Calculated properties

According to r²SCAN, DyIn5Rh (#123) has a Tc for a Coulomb pseudopotential of 0.10 with 4f moments neglected of 0.00 K and a Tc for a Coulomb pseudopotential of 0.16 with 4f moments neglected of 0.00 K.